formula  symmetry  functional  remark  result
tetragonal HgZnGeSe4  P-42c  r2SCAN+rVV10  -  cell volume 355.5 Å³; number of formula units Z 2; volume per atom 25.39 Å³
Ca2AsSb2  Immm  MACE-MPA-0 (machine-learned potential)  -  conventional cell volume (Z = 2) 273.4 Å³
tetragonal HoNi2GeSi  P4/nmm  PBE  -  volume of the unit cell (10 atoms) 152.9 Å³; volume per atom 15.29 Å³
triclinic Hg8Cd15MoSe16S8  P1  r2SCAN+rVV10  -  unit cell volume (Z = 1) 1313 Å³; volume per atom 27.35 Å³
Na2Te5  C2/m  r2SCAN  -  unit cell volume (Z = 2) 477.8 Å³
triclinic BaSi7P10  P1  r2SCAN+rVV10  -  unit cell volume 367.4 Å³; number of formula units Z 1; volume per atom 20.41 Å³
monoclinic ordered Sb2Te1.5Se1.5  Cm  HSE06+D3  -  unit cell volume 557.4 Å³; number of atoms in the cell 20
CuAg5  Cmmm  PBEsol  -  unit cell volume 189.6 Å³; number of formula units Z 2
tetragonal LiBa3TeF5  P4/nmm  r2SCAN  -  cell volume V 435.6 Å³; number of formula units Z 2
InN  F-43m  r2SCAN+D3(BJ)  -  cell volume 123.6 Å³; number of formula units Z 4
SiGe  P3m1  PET-MAD-S 1.6 (machine-learned potential)  -  cell volume 257.0 Å³; number of atoms in the cell 12
Cu2ZnPbS2Se2  Fmm2  PET-MAD-S 1.6 (machine-learned potential)  -  cell volume V 713.1 Å³; number of formula units Z 4
hexagonal Y6GaSn2 intermetallic  P-62m  PBEsol  -  unit-cell volume (Z = 1) 244.6 Å³
Ga7B3  P21/m  r2SCAN  -  unit cell volume (Z = 8) 1311 Å³
InZnGa6  P4/mmm  r2SCAN  -  volume of the unit cell (Z = 1) 148.0 Å³
FeBr2  P42/mnm  rev-vdW-DF2  not the ground state  cell volume 145.8 Å³; number of formula units Z 2
rhombohedral Ta3W3Mo intermetallic  R3m  EAM (force field)  -  unit cell volume (hexagonal axes) 348.8 Å³; number of formula units Z 3
cubic perovskite SrTaO3  Pm-3m  r2SCAN  -  cell volume V 65.83 Å³; number of atoms in the cell 5; volume per atom 13.17 Å³
LaAc4S5  I4/m  r2SCAN+rVV10  -  conventional cell volume 550.0 Å³; number of atoms in the cell 20; volume per atom 27.50 Å³
tetragonal GaBP2  P-4m2  r2SCAN  -  cell volume (Z = 1) 62.66 Å³; volume per atom 15.66 Å³
tetragonal LiAlSi2N4  I-4  r2SCAN  -  unit cell volume (16 atoms) 153.8 Å³; volume per atom 9.610 Å³
LiNbO3-type MgTiO3  R3c  HSE06  -  unit cell volume (hexagonal axes, 30 atoms) 303.9 Å³; volume per atom 10.13 Å³
rhombohedral graphite (C)  -  rev-vdW-DF2  -  conventional cell volume (hexagonal axes) 52.35 Å³; number of atoms in the cell 6
cubic ordered Sn0.75Ge0.25  Fm-3m  PBEsol  -  unit cell volume 386.2 Å³; number of atoms in the cell 16
eta-MgZn2  P63/mmc  r2SCAN  -  cell volume V 192.1 Å³; number of formula units Z 4
trigonal ZrTiNb2Mn8 intermetallic  P3m1  MACE-MPA-0 (machine-learned potential)  -  cell volume 160.6 Å³; number of formula units Z 1
monoclinic SmO(OH)  P21  r2SCAN  -  unit cell volume (Z = 2) 95.84 Å³
monoclinic SnGeO4  P21/c  PBE  -  unit cell volume 133.5 Å³; number of formula units Z 2
rhombohedral ordered Ba0.5Sr1.5NbMoO6  R32  r2SCAN  -  unit cell volume (hexagonal axes) 793.2 Å³; number of atoms in the cell 60
Hf3ZrSn4S16  P2/m  PBEsol  -  volume of the conventional unit cell (24 atoms) 549.0 Å³
SnSi4C5  Cm  PET-MAD-S 1.6 (machine-learned potential)  -  volume of the unit cell 227.5 Å³; number of atoms in the cell 20; volume per atom 11.38 Å³
monoclinic CsRbGe2F6  Pm  r2SCAN+D3(BJ)-ATM+SOC  -  cell volume 208.2 Å³; number of formula units Z 1